formula & symmetry & theory & distance to the convex hull [meV atom⁻¹] & E_coh [eV/atom] & D_calc [g/cc] \\
\hline
Sr₂PN₃ & Cmcm & DFT (r2SCAN) & 96 & 4.67 & 4.55 \\